First-principles data

KCuThS3 [Cmcm] | DFT (r2SCAN) | electron effective mass along the a axis 0.78 mₑ | effective mass of electrons along the crystallographic b axis 1.2 mₑ | effective mass of electrons along the crystallographic c axis 1.9 mₑ
FrAgGeF6 [P312] | DFT (r2SCAN) | me* (∥ ab) 0.56 mₑ | effective mass of electrons along the crystallographic c axis 0.67 mₑ
NaAlH3 [Imm2] | DFT (r2SCAN) | effective mass of electrons along the crystallographic b axis 0.44 mₑ | electron effective mass along the a axis 0.61 mₑ | effective mass of electrons along the crystallographic c axis 0.78 mₑ
RbCuTeBr6 [C2] | r²SCAN+rVV10 | effective mass of electrons at an angle of 5° to [10−1] 3.4 mₑ | effective mass of electrons along the crystallographic b axis 4.2 mₑ | effective mass of electrons at an angle of 2° to [101] 4.3 mₑ
Na2TbYSe4 [P2/m] | r²SCAN+rVV10 | effective mass of electrons along the crystallographic b axis 0.45 mₑ | electron effective mass along a direction 2° from [100] 0.46 mₑ | electron mass 2° off the ab-plane normal 0.67 mₑ
Ca6N3H2Br [P-3m1] | DFT (r2SCAN) | me* (∥ ab) 0.86 mₑ | effective mass of electrons along the crystallographic c axis 2.3 mₑ
NbTeO5 [P1] | DFT (r2SCAN) | conduction-band effective mass at 11° to the b direction 1.0 mₑ | electron mass 16° off the ab-plane normal 1.3 mₑ | electron effective mass along a direction 15° from [100] 1.5 mₑ
NaAlF5 [C2/c] | DFT (r2SCAN) | electron effective mass along a direction 11° from [100] 5.5 mₑ | effective mass of electrons along the crystallographic b axis 11 mₑ | electron mass 11° off the ab-plane normal 27 mₑ